Calculated properties

Formula	Symmetry	Method	Remark	Result
SiB4O8	No. 9	DFT-r2SCAN	-	unit cell volume (52 atoms) 469.6 Å³
GdMg3Ni8	R3m	DFT-r2SCAN	-	conventional cell volume (hexagonal axes, 36 atoms) 483.8 Å³
ZnSe	No. 194	r²SCAN-L	-	conventional cell volume 76.80 Å³; number of formula units Z 2
WMoTl2BaO8	No. 160	SevenNet-0 (machine-learned potential)	-	volume of the unit cell (hexagonal axes, 39 atoms) 763.8 Å³
Al3Ti2	No. 139	EAM (force field)	doubtful: it relaxed to a cell whose proportions differ from the given one's by over 8%	cell volume 172.9 Å³; number of formula units Z 2; volume per atom 17.29 Å³
InBNP	No. 156	r²SCAN+D3(BJ)-ATM	-	conventional cell volume (Z = 1) 55.07 Å³; volume per atom 13.77 Å³
WTa2Te3S3	No. 8	r²SCAN+D3(BJ)	-	unit cell volume 410.2 Å³; number of formula units Z 2
MnCrV2	No. 225	DFT-HSE06	-	cell volume V 186.5 Å³; number of formula units Z 4